Simulation summary

[DFT (r2SCAN)] Ni5Al3 (space group Cmmm): ΔE_f = -0.56 eV/atom
[DFT (r2SCAN)] Ag2 Au3 Mg2 (space group C2/m): ΔE_f = -0.33 eV/atom